{"formula": "Ca2Ge2Se3Te", "sg": "Pm, monoclinic", "xc": "rev-vdW-DF2", "ΔE_f [eV/atom]": -1.06}
{"formula": "barytocalcite BaC2CaO6", "xc": "r²SCAN", "ΔE_f [eV/atom]": -2.47}